Calculated properties

formula & symmetry & case & functional & remark & result & lab value \\
\hline
rhombohedral barium hexafluorogermanate & No. 166 & chromium incorporated on the germanium sublattice & r2SCAN with HSE06 band edges & Its formation energy is below zero at every Fermi level, so either the crystal takes up this defect in bulk, or a competing phase that would limit it isn't listed & (-1/-3) defect level above the top of the valence band 7.91 eV; (-1/-3) defect level below the bottom of the conduction band 0.65 eV & - \\
tetragonal Al$_{2}$CS & No. 122 & sulfur vacancy defect & r2SCAN with HSE06 band edges & further charges may be stable & (+2/+1) defect level above the top of the valence band 1.41 eV; (+2/+1) defect level below the bottom of the conduction band 1.12 eV; (+1/0) defect level above the top of the valence band 1.66 eV; (+1/0) defect level below the bottom of the conduction band 0.86 eV & - \\
tetragonal FePt$_{2}$Zn & No. 123 & (0 0 1) face, half a plane of Zn termination above Pt & r²SCAN & - & surface energy 1.8 J/m2 & - \\
orthorhombic Rh$_{2}$Cd$_{5}$ & No. 55 & - & r²SCAN & - & imaginary part of the interband dielectric function at 0.5 eV 40; imaginary part of the interband dielectric function at 0.75 eV 21; imaginary part of the interband dielectric function at 1 eV 18; imaginary part of the interband dielectric function at 1.25 eV 18; imaginary part of the interband dielectric function at 1.5 eV 17; imaginary part of the interband dielectric function at 2 eV 13 & - \\
rhombohedral AmGeO & No. 166 & - & r²SCAN & - & valence-band separation E$_{v1}$ − E$_{v2}$ within the VBM spin channel 0.00 eV & - \\
rhombohedral Cs$_{2}$NaV$_{3}$F$_{12}$ & No. 148 & - & r2SCAN+U & - & saturation magnetisation μ_0M_s 0.24 T & - \\
Fr₂AsBr₅ & I4mm, tetragonal & - & r2SCAN+rVV10 & - & E$_{f}$ -1.3 eV/atom & - \\
TiWC & P21/c & - & r²SCAN & - & density of states at the Fermi energy including spin-orbit interaction 0.25 per eV per atom; SOC-corrected cohesive energy 7.13 eV/atom & - \\
α-zinc phosphide & No. 137 & - & BEEF-vdW & - & longitudinal sound speed 4.69 km s⁻¹; shear-wave speed 2.68 km s⁻¹; Debye temperature 329 K & longitudinal speed of sound 5290 m/s (polycrystal, ultrasonic), transverse speed of sound 2501 m/s (polycrystal, ultrasonic), Debye temperature 284 K (300 K) \\
monoclinic Hg$_{3}$Zn$_{2}$Se$_{2}$Te$_{3}$ & No. 8 & neutral tellurium vacancy defect (site 3 of 3), 30 atoms per supercell, pure elements as reference & vdW-DF-cx & doubtful: it includes the strain energy of another functional's geometry & formation energy E$_{f}$ 1.8 eV & - \\
orthorhombic Sr$_{2}$GaBiSb & No. 59 & - & r2SCAN+rVV10 & - & absolute value of the nuclear quadrupole coupling constant of gallium 34.7 MHz; highest zero-field quadrupole resonance frequency of the Ga nuclei 19.2 MHz; electric field gradient V$_{zz}$ at Bi 64.6 ×10²¹ V/m²; η of the EFG at Bi 0.30; absolute value of the nuclear quadrupole coupling constant of bismuth 659 MHz; highest zero-field quadrupole resonance frequency of the Bi nuclei 109 MHz & - \\
tetragonal Nb$_{2}$VRh$_{9}$ & No. 123 & - & r²SCAN & - & absolute value of the nuclear quadrupole coupling constant of vanadium 0.133 MHz; highest zero-field quadrupole resonance frequency of the V nuclei 0.029 MHz & - \\
monoclinic La$_{2}$Y$_{2}$Co & No. 12 & - & r²SCAN & - & elastic stiffness C11 55.7 GPa; elastic stiffness C12 27.0 GPa; elastic stiffness C13 11.9 GPa; elastic stiffness C22 55.6 GPa; elastic stiffness C23 30.7 GPa; elastic stiffness C33 47.3 GPa & - \\
tetragonal CsPb & No. 142 & evaluated at temperature T = 300 K & r²SCAN & - & κ$_{L}$,a 0.19 W m⁻¹ K⁻¹; κ$_{lat}$ (b axis) 0.19 W m⁻¹ K⁻¹; κ$_{lat}$ (c axis) 0.19 W m⁻¹ K⁻¹ & - \\
AgZnScCl6 & P-31c & - & r²SCAN & - & 4d orbital population per Ag atom (occupied states) 9.9; occupied Ag 4d band centre relative to the VBM -1.41 eV; 3d orbital population per Zn atom (occupied states) 10; occupied Zn 3d band centre relative to the VBM -5.74 eV; 3d orbital population per Sc atom (occupied states) 1.5; 3p orbital population per Cl atom (occupied states) 5.5 & - \\
chromium diselenide & - & 2D slab & HSE & not the ground state & theoretical VBM–CBM gap 0.0 eV & - \\
tetragonal Sr$_{3}$Sc$_{2}$O$_{6}$ & No. 139 & strontium vacancy defect, Wyckoff 4e, fractional coordinates (0, 0, 0.18), defect formation energy minimized over allowed chemical potentials & r2SCAN with HSE06 band edges & further charges may be stable & defect formation energy at mid-gap 0.41 eV & - \\
monoclinic Ni$_{15}$CrSi$_{8}$O$_{32}$ & No. 12 & - & r2SCAN+U & - & maximum local magnetic moment 3.14 μ_B; saturation magnetisation μ_0M_s 0.04 T; E(lowest non-FM order) − E(FM) -2.3 meV per magnetic atom & - \\
trigonal Sr$_{3}$ZnGe$_{2}$O$_{8}$ & No. 164 & - & r²SCAN & - & B/G ratio 2.41; longitudinal sound velocity v$_{L}$ 5.51 km s⁻¹; transverse elastic wave velocity v$_{t}$ 2.85 km s⁻¹; v$_{m}$ 3.19 km s⁻¹; Debye temperature 398 K; amorphous limit of the lattice thermal conductivity 1.1 W m⁻¹ K⁻¹ & - \\
tetragonal Cu$_{4}$ZrSe$_{4}$ & No. 121 & - & r²SCAN & - & frequency of the highest polar LO mode 305 1/cm & - \\
orthorhombic LaZnIn$_{2}$ & No. 63 & - & r²SCAN & - & unscreened plasma frequency 3.37 eV; Fermi velocity v$_{F}$ (rms) 4.76 ×10⁵ m/s; resistivity–mean free path product (ρλ) 22.1 ×10⁻¹⁶ Ω m²; ω$_{p}$,min 3.03 eV; maximum plasma frequency 3.86 eV; ρλ product along the best axis 18.6 ×10⁻¹⁶ Ω m² & - \\
rhombohedral Bi$_{2}$NiTiO$_{6}$ & No. 146 & - & r2SCAN+U & - & closest Ti–O contact distance 1.89 Å; closest Ni–O contact distance 2.04 Å; closest Bi–O contact distance 2.25 Å & - \\
RhPt5 & Cmmm & - & HSEsol & - & lowest optical-branch frequency at the BZ center (negative for an imaginary mode) 105.3 1/cm & - \\
Cs2PSe5 & P-1 & holes & HSE06 with spin–orbit coupling & - & absolute Seebeck coefficient S(T = 900 K) at doping level N = 1e+18 cm⁻³ 732 μV/K; absolute Seebeck coefficient S(T = 900 K) at doping level N = 1e+19 cm⁻³ 533 μV/K; absolute Seebeck coefficient S(T = 900 K) at doping level N = 1e+20 cm⁻³ 335 μV/K; absolute Seebeck coefficient S(T = 900 K) at doping level N = 1e+21 cm⁻³ 144 μV/K & - \\